First-principles data

the Ta-Ni-Ru compound TaNi2Ru (space group P4/mmm) was studied in DFT-PBEsol, where its total spin moment per formula unit equals 0.00 μB.